Simulation summary

Task: estimate the r²SCAN result for CoPt₂ [I4/mmm].
Answer: unit cell volume (Z = 2) 84.12 Å³ and volume per atom 14.02 Å³

Task: estimate the LDA result for LiAu₂Sb₂ [I4/mmm].
Answer: volume of the unit cell (Z = 2) 236.9 Å³

Q: What does CHGNet 0.3.0 (machine-learned potential) give for ordered PbZr₀.₅Ti₀.₅O₃ [P4mm]?
A: The volume of the conventional unit cell is 145.7 Å³, the number of atoms in the cell is 10 and the volume per atom is 14.57 Å³.

Q: What does PBEsol give for NaCu₃S₂ [P4̄2m]?
A: The cell volume V (Z = 2) is 245.4 Å³ and the volume per atom is 20.45 Å³.

Q: What does HSE06 give for RbTlIn₂I₃Cl [Pm]?
A: The unit-cell volume (8 atoms) is 353.8 Å³.

Q: What does r²SCAN give for NaTaN₂ [P6̄2m]?
A: The cell volume is 224.2 Å³ and the number of atoms in the cell is 12.

Task: estimate the LDA result for tetragonal GdC₂.
Answer: volume of the unit cell 81.36 Å³, number of formula units Z 2 and volume per atom 13.56 Å³

Task: estimate the PBEsol result for Sc₂HfTl [P4/mmm].
Answer: unit-cell volume (4 atoms) 89.14 Å³ and volume per atom 22.28 Å³